According to r2SCAN+rVV10, CdGa2SnAs4 (I-42m) (at 600 K) has a κL of 5.1 W/mK, an isotopically pure lattice thermal conductivity of 5.1 W/mK, a lattice thermal conductivity of a polycrystal with 100 nm grains of 2.9 W/mK, a phononic thermal diffusivity of 3.1 mm²/s, a volumetric heat capacity at constant volume of 1.62 MJ/(m³ K) and an anharmonic linewidth/frequency (heat-capacity-weighted, %) of 2.2. At the PET-OMat-S (machine-learned potential) level, Mg2CdZn2O5 (R3m) shows a polycrystalline shear modulus in the Voigt-Reuss-Hill approximation of 41.55 GPa, an E_VRH of 110.9 GPa, a single-crystal elastic constant C11 of 167.2 GPa, a single-crystal elastic constant C12 of 87.27 GPa, a single-crystal elastic constant C13 of 73.75 GPa and a single-crystal elastic constant C33 of 205.4 GPa. At the r2SCAN level, Ga6O (R-3m) shows a formation enthalpy of -0.4 eV atom⁻¹. At the r2SCAN level, Ba2NbO6Sm (Fm-3m) shows an energy spacing of the two uppermost valence bands of 0.00 eV. According to r2SCAN, As2Cu4Na (R-3m) has a Cu 3d electron count per atom (filled states) of 9.8, a band center ε_3d − EF of occupied Cu states of -3.05 eV, an As 4s electron count per atom (filled states) of 1.7, a band center ε_4s − EF of occupied As states of -11.26 eV, an As 4p electron count per atom (filled states) of 4.2 and a band center ε_4p − EF of occupied As states of -3.42 eV. At the r2SCAN+rVV10 level, LaYTe3 (Pnma) shows a C11 of 76.2 GPa, a C12 of 42.2 GPa, a C13 of 42.5 GPa, a C22 of 94.5 GPa, a C23 of 40.7 GPa and a C33 of 73.5 GPa. According to r2SCAN, a VZn3 contact on 3C-SiC(001) has an interfacial energy of 2.16 J/m2. At the r2SCAN level, V8Ga (Fmmm) shows a ħω_p of 2.55 eV, a Fermi velocity vF (rms) of 1.81 ×10⁵ m/s, a product of resistivity and mean free path of 15.4 ×10⁻¹⁶ Ω m², a minimum plasma energy ħω_p of 2.48 eV, a highest plasma frequency ωp in any direction of 2.63 eV and a ρλ along the most favorable axis of 14.4 ×10⁻¹⁶ Ω m². According to r2SCAN+rVV10, Bi2Cl9Cs2Rb (P321) has an avg. Bader charge (Cs) of 0.89 e, an avg. Bader charge (Rb) of 0.90 e, an avg. Bader charge (Bi) of 1.71 e and an avg. Bader charge (Cl) of -0.68 e. According to HSE06, the F interstitial in a-Al25Hf12.5O62.5 (at.%) (site average) (remark: this method missed its lab check; a learned potential made the glass) has an ε_vert(0→-1) − E_VBM of 3.08 eV and a vertical trap depth below the conduction band edge for q = 0 → -1 of 2.69 eV. At the r2SCAN+rVV10 level, Ba3MgNb2O9(0001) deposited on Ta3N5(110) shows a work per unit area to separate the interface into two free surfaces of 1.50 J/m2, a shortest nearest-neighbor distance across the interface of 2.05 angstrom and an interface dipole of -3.11 eV. At the r2SCAN+U level, KO3U (Pm-3m) shows a magnetic moment of 0.0 μB/atom.